V2SiS4 (Fd-3m) was studied in r2SCAN meta-GGA, where its unit cell volume (56 atoms) equals 986.7 Å³. Within r2SCAN meta-GGA, Cr4W4Ta (I4/mmm) is found to have a cell volume V of 255.8 Å³ and a number of atoms in the cell of 18. Sn2Cl3Br (Cmcm) was studied in r²SCAN+rVV10, where its unit cell volume equals 799.0 Å³ and its number of formula units Z equals 4. Within DFT (PBEsol), AgIrLa2 (P2_1/m) is found to have a volume of the unit cell (Z = 2) of 205.1 Å³ and a volume per atom of 25.64 Å³. Within PET-OMAD-S (machine-learned potential), In4NP3 (Amm2) is found to have a cell volume of 362.9 Å³ and a number of formula units Z of 2. Within MACE-MPA-0 (machine-learned potential), PaSO (F-43m) is found to have a unit-cell volume of 221.1 Å³, a number of atoms in the cell of 12 and a volume per atom of 18.43 Å³. Within r2SCAN meta-GGA, MgPt3 (I4/mmm) is found to have a unit cell volume of 123.0 Å³ and a number of atoms in the cell of 8. Within r2SCAN meta-GGA, Pu3K4RbO12 (Im-3m) is found to have a volume of the unit cell of 666.8 Å³, a number of formula units Z of 2 and a volume per atom of 16.67 Å³. Within r2SCAN meta-GGA, Au2LaGe2 (I4/mmm) is found to have a volume of the conventional unit cell (10 atoms) of 209.6 Å³. Mg2SnGeN4 (Pc) was studied in DFT (PBEsol), where its cell volume V (16 atoms) equals 205.2 Å³. Within HSE06 hybrid DFT, Sr2CuAl (R3m) is found to have a volume of the unit cell (hexagonal axes, Z = 3) of 416.2 Å³. Within SevenNet-l3i5 (machine-learned potential), Ge5Sn (P3m1) is found to have a volume of the unit cell (Z = 1) of 153.0 Å³. Within PET-OMat-S (machine-learned potential), PdPtFe2B2 (Fmm2) is found to have a volume of the unit cell of 259.7 Å³ and a number of formula units Z of 4. CdTa2Mg6C (P-3m1) was studied in DFT (PBEsol), where its unit cell volume equals 190.9 Å³ and its number of formula units Z equals 1. Ti3MoIr2 (Cmmm) was studied in r²SCAN+rVV10+SOC, where its unit cell volume equals 178.0 Å³ and its number of atoms in the cell equals 12. AlNaCs2Br6 (Fm-3m) was studied in DFT (PBEsol), where its unit-cell volume equals 1259 Å³ and its number of atoms in the cell equals 40. Within TM, CdZnTe2 (P-4m2) is found to have a volume of the unit cell of 123.6 Å³, a number of formula units Z of 1 and a volume per atom of 30.90 Å³. Ga4Sb3P (P-43m) was studied in r²SCAN+D3(BJ), where its cell volume V equals 208.6 Å³ and its number of formula units Z equals 1. Cu2O5S (Pnnm) was studied in r2SCAN meta-GGA, where its volume of the conventional unit cell (32 atoms) equals 411.8 Å³ and its volume per atom equals 12.87 Å³. Within DFT (PBEsol), SiC7 (P-43m) is found to have a cell volume V (8 atoms) of 54.48 Å³. EuB2S4 (P21/c) was studied in r2SCAN meta-GGA, where its conventional cell volume equals 519.7 Å³, its number of formula units Z equals 4 and its volume per atom equals 18.56 Å³. Within rVV10, Zr3S2Se4 (P-3m1) is found to have a unit-cell volume of 225.3 Å³ and a number of atoms in the cell of 9. Within r2SCAN meta-GGA, LuTe2 (P4/nmm) is found to have a unit cell volume (Z = 2) of 169.3 Å³. AlRu2La2 (C2/c) was studied in r2SCAN meta-GGA, where its unit cell volume equals 445.2 Å³ and its number of formula units Z equals 4.